DFT results

## ReTeSCl₄ in #82
r²SCAN+rVV10 results
electron band mass: 14.00 m_0

## BeP₂ (beryllium diphosphide) in #14, at a pressure of 10 GPa
mBJ results
remark: doubtful
electron band mass: 0.46 m_0

## Sr4CaO5 in I4/m
r²SCAN-L results
remark: doubtful
electron band mass: 0.54 m_0

## AlGaS₃ in #11
r²SCAN+rVV10 results
electron band mass: 0.51 m_0

## Nb₃TaO₁₀ in #6
BLYP results
remark: doubtful
electron band mass: 1.20 m_0

## MgLiFrTe₂ in #119
r²SCAN+rVV10 results
electron band mass: 0.39 m_0

## Mn₂GeSe₄ olivine
DFT (r2SCAN) results
electron band mass: 0.79 m_0

## Ba4LaTiNb3O15 in P3m1
DFT (r2SCAN) results
electron band mass: 1.90 m_0

## RhTlLi₂O₄ in #10
DFT (PBEsol) results
electron band mass: 0.97 m_0

## Li₂MgSiTe₄ in #121
AM05 results
electron band mass: 0.36 m_0

## SrBa₂B₂S₆ in #12
r²SCAN+rVV10 results
electron band mass: 0.82 m_0

## C₆H₈B₂Te₄ in #2
rVV10 results
electron band mass: 1.16 m_0

## C₂H₃AgN₆O₂ in #14
r²SCAN+rVV10 results
electron band mass: 3.30 m_0

## Ag₃Sc₃Sb₄ in #220
DFT (r2SCAN) results
electron band mass: 0.41 m_0

## C₇H₁₁MnN₅O₇ in #2
r²SCAN+rVV10 results
electron band mass: 47.00 m_0

## VIn₂Te₄ in #164
r²SCAN+rVV10 results
electron band mass: 0.37 m_0

## C2H2BClF3N in P-1, at 1.5 GPa
rVV10 results
remark: doubtful
electron band mass: 6.10 m_0

## Sr3Sc2O5Se in P4/mmm
N12 results
electron band mass: 0.69 m_0

## Th2S2SeH2 in R-3m
rVV10 results
electron band mass: 0.82 m_0

## Sn₄MnSe₅ in #79
r²SCAN+rVV10 results
electron band mass: 0.24 m_0

## ThBaRb₂S₄ in #10
DFT (PBEsol) results
electron band mass: 0.71 m_0

## BaMgZnO3 in Cmcm
DFT (r2SCAN) results
electron band mass: 0.35 m_0

## Sr₄Te₂SeS in #10
r²SCAN+rVV10 results
electron band mass: 0.40 m_0

## Ga5AlN6 in Cmmm
DFT (PBEsol) results
electron band mass: 0.23 m_0

## NH₄CuPO₄·H₂O in #31
r²SCAN+rVV10 results
electron band mass: 4.70 m_0

## LaAlTeO6 in P-31c
DFT (r2SCAN) results
electron band mass: 0.76 m_0

## OsSrLi₂O₆ in #225
DFT (r2SCAN) results
remark: doubtful
electron band mass: 0.81 m_0

## YLaNa₂F₈ in #119
DFT (r2SCAN) results
electron band mass: 34.00 m_0

## PbNi₃P₄O₁₄ in #14
r²SCAN+U results
electron band mass: 40.00 m_0

## In₂MgSe₃S in #1
r²SCAN+D3(BJ) results
electron band mass: 0.21 m_0

## Sr2Zn2BiSbF2 in P4mm
hybrid DFT (HSE06) results
electron band mass: 0.17 m_0

## HfLa₂MgO₆ in #148, in the MgLa₂GeO₆ lattice
hybrid DFT (HSE06) results
remark: doubtful
electron band mass: 0.87 m_0